DFT results

r²SCAN predicts that Sc7NbV8O32 in C2 has a largest atomic moment of 0.70 μB, a magnetisation of 0.00 T and a lead of parallel spins over the best other order of -5 meV per magnetic atom. r²SCAN+U predicts that CrMoF6(01-12) in R-3 (top layer F, then 2 F, from the bulk band edges) has a surface ionization energy of 7.98 eV. HSE06 + spin-orbit coupling predicts that holes in IrSbSe4 in C2/m has a highest power factor over relaxation time (300 K) of 6.4 ×10¹⁰ W/(m K² s), a highest power factor over relaxation time (600 K) of 19 ×10¹⁰ W/(m K² s) and a highest power factor over relaxation time (900 K) of 36 ×10¹⁰ W/(m K² s). r²SCAN+U shifted to the HSE06 gap predicts that La2MnO6 in C2/c has a refractive index at 589 nm (at 4° from b) of 2.30, a refractive index at 589 nm (at 5° from c) of 2.35 and a refractive index at 589 nm (nearly perpendicular to the bc plane) of 2.53. r²SCAN gives BiScS3 in R3c (for T = 300 K) a lattice thermal conductivity within one 100 nm grain (a) of 1.5 W/(m K), a lattice thermal conductivity within one 100 nm grain (b) of 1.5 W/(m K) and a lattice thermal conductivity within one 100 nm grain (c) of 1.7 W/(m K). r²SCAN predicts that CoSi2 in I4/mcm (4.5 GPa) has a density of states within about 0.2 eV of the Fermi level of 0.312 states/eV per atom. HSE predicts that Ga2(CN2)3 in R-3c has a calculated band gap of 3.07 eV. r²SCAN gives La3YO6 in Ia-3 (at 600 K) a lattice thermal conductivity of 3.3 W/(m K), an isotopically pure lattice thermal conductivity of 3.3 W/(m K), a lattice thermal conductivity in 100 nm grains of 2.5 W/(m K), a lattice thermal diffusivity of 1.5 mm²/s, an isochoric heat capacity of 2.27 MJ/(m³ K) and a heat capacity weighted anharmonic linewidth percent of frequency of 4.9. rev-vdW-DF2 gives Bi2S2Te in C2/m (remark: doubtful) a mean electron effective mass of 0.15 m_e. GGA-PBEsol gives NaH3N3C3O3Cl in R3m (under biaxial strain of -2.25% in the (0001) plane, other dimensions fixed) a lowest optical phonon at the zone centre (negative if imaginary) of 28.88 cm⁻¹, a mean electronic relative permittivity of 2.404, a long-wavelength refractive index (mean over directions) of 1.550 and a birefringence (extraordinary less ordinary index) of -0.261. r²SCAN with HSE06 band edges gives La on Zr's site in ZrO2 in Pca21 a transition level above valence band (0/-1) of 0.87 eV and a transition level below conduction band (0/-1) of 4.62 eV. r²SCAN gives KBe2H5 in C2 an energy above hull of 0.0 meV/atom, a cohesive energy of 2.76 eV/atom and a density of 1.18 g/cm³. r²SCAN+rVV10 predicts that Ca6RhSb2 in P-62m has an elastic constant (C11) of 74.3 GPa, an elastic constant (C12) of 28.8 GPa, an elastic constant (C13) of 25.9 GPa, an elastic constant (C33) of 68.1 GPa and an elastic constant (C44) of 27.4 GPa. r²SCAN predicts that Mg4PdPt2Ag(0001) in R-3m (top layer a half-occupied layer of Ag, then Mg) has a surface energy of 1.13 J/m2. HSE gives ordered V2Si0.25Ge0.75 in P422 a calculated band gap of 0.00 eV. r²SCAN gives YPt2In7 in I4/mmm a plasma frequency of 5.17 eV, a rms Fermi velocity of 8.72 ×10⁵ m/s, a resistivity times mean free path of 17.4 ×10⁻¹⁶ Ω m², a lowest plasma frequency of 4.16 eV, a highest plasma frequency of 5.61 eV and a resistivity times mean free path along best axis of 15.2 ×10⁻¹⁶ Ω m². GGA-PBEsol gives CdGa2SnAs4 in I-42m a shear modulus (Hill average) of 31.23 GPa, a Young's modulus (Hill average) of 80.02 GPa, an elastic constant C11 of 88.41 GPa, an elastic constant C12 of 46.80 GPa, an elastic constant C13 of 46.92 GPa and an elastic constant C33 of 90.17 GPa. HSE06+BSE predicts that CaY2O4 in Fd-3m has a refractive index at 589 nm with excitons of 1.978. r²SCAN gives YSc2Ag4Si4 in Immm an electrons per atom (filled shells, Y 4d) of 2.2, a band centre from the Fermi level (filled shells, Y 4d) of -2.47 eV, an electrons per atom (filled shells, Sc 3d) of 1.9, a band centre from the Fermi level (filled shells, Sc 3d) of -2.15 eV, an electrons per atom (filled shells, Ag 4d) of 9.7 and a band centre from the Fermi level (filled shells, Ag 4d) of -5.84 eV. r²SCAN predicts that BeSe2 in Pa-3 (remark: without LO-TO splitting) has a highest zone-center phonon frequency of 310 cm-1. r²SCAN+rVV10 gives Y6Ge2PTe3 in C2/m a plasma frequency of 2.95 eV, a rms Fermi velocity of 6.61 ×10⁵ m/s, a resistivity times mean free path of 38.1 ×10⁻¹⁶ Ω m², a lowest plasma frequency of 2.56 eV, a highest plasma frequency of 3.19 eV and a resistivity times mean free path along best axis of 32.6 ×10⁻¹⁶ Ω m². HSE predicts that TlCdCoCl5 in C2/c has a sizes of the largest moments within atomic spheres (Co) of 2.60 μB. r²SCAN gives a neutral Ir vacancy in IrGe2 in C2/m (36-atom cell) a density of states within about 0.4 eV of the Fermi level of 0.319 states/eV per atom. r²SCAN predicts that LiAcOS in P4/nmm has a quadrupole coupling size (S) of 1.48 MHz and a highest NQR line (S) of 0.741 MHz.